Formula & Space group & System & Theory & Result \\
\hline
rhombohedral Mo$_3$S$_4$ & R$\bar{3}$, rhombohedral & at 600 K & r²SCAN & lattice thermal conductivity 2.8 W/(m K); isotopically pure lattice thermal conductivity 2.8 W/(m K); lattice thermal conductivity in 100 nm grains 2.1 W/(m K); lattice thermal diffusivity 1.3 mm²/s; isochoric heat capacity 2.07 MJ/(m³ K); heat capacity weighted anharmonic linewidth percent of frequency 2.0 \\
NaSmTe2 & R-3m & at 300 K & r2SCAN+rVV10 & lattice thermal conductivity 2.2 W/(m K); isotopically pure lattice thermal conductivity 2.3 W/(m K); lattice thermal conductivity in 100 nm grains 1.8 W/(m K); lattice thermal diffusivity 1.8 mm²/s; isochoric heat capacity 1.26 MJ/(m³ K); heat capacity weighted anharmonic linewidth percent of frequency 2.5 \\
orthorhombic Au$_2$BaGeS$_4$ & C222$_1$, orthorhombic & at 600 K & r²SCAN & lattice thermal conductivity (a) 0.92 W/(m K); lattice thermal conductivity (b) 0.36 W/(m K); lattice thermal conductivity (c) 0.33 W/(m K) \\
BaY2F8 & C2/m & at 600 K & r²SCAN & lattice thermal conductivity 1.7 W/(m K); isotopically pure lattice thermal conductivity 1.7 W/(m K); lattice thermal conductivity in 100 nm grains 1.6 W/(m K); lattice thermal diffusivity 0.58 mm²/s; isochoric heat capacity 2.86 MJ/(m³ K); heat capacity weighted anharmonic linewidth percent of frequency 7.8 \\
CdI2-type SiS$_2$ & - & at 600 K & r2SCAN+rVV10 & lattice thermal conductivity 11 W/(m K); isotopically pure lattice thermal conductivity 11 W/(m K); lattice thermal conductivity in 100 nm grains 8.8 W/(m K); lattice thermal diffusivity 5.2 mm²/s; isochoric heat capacity 2.15 MJ/(m³ K); heat capacity weighted anharmonic linewidth percent of frequency 2.4 \\
trigonal MgBaO$_2$ & P3$_1$21, trigonal & at 600 K & r²SCAN & lattice thermal conductivity 2.3 W/(m K); isotopically pure lattice thermal conductivity 2.3 W/(m K); lattice thermal conductivity in 100 nm grains 1.9 W/(m K); lattice thermal diffusivity 1.0 mm²/s; isochoric heat capacity 2.31 MJ/(m³ K); heat capacity weighted anharmonic linewidth percent of frequency 5.1 \\
tetragonal LiSiBO$_4$ & I$\bar{4}$, tetragonal & at 600 K & r²SCAN & lattice thermal conductivity (a) 12 W/(m K); lattice thermal conductivity (b) 12 W/(m K); lattice thermal conductivity (c) 12 W/(m K) \\
orthorhombic TcSrO$_3$ & - & at 300 K & r²SCAN & lattice thermal conductivity 5.0 W/(m K); isotopically pure lattice thermal conductivity 5.0 W/(m K); lattice thermal conductivity in 100 nm grains 3.9 W/(m K); lattice thermal diffusivity 1.8 mm²/s; isochoric heat capacity 2.68 MJ/(m³ K); heat capacity weighted anharmonic linewidth percent of frequency 2.3 \\
hexagonal RhFe$_2$Ba$_3$O$_9$ & P6$_3$mc, hexagonal & at 600 K & r2SCAN+U & lattice thermal conductivity 1.7 W/(m K); isotopically pure lattice thermal conductivity 1.7 W/(m K); lattice thermal conductivity in 100 nm grains 1.5 W/(m K); lattice thermal diffusivity 0.59 mm²/s; isochoric heat capacity 2.93 MJ/(m³ K); heat capacity weighted anharmonic linewidth percent of frequency 5.6 \\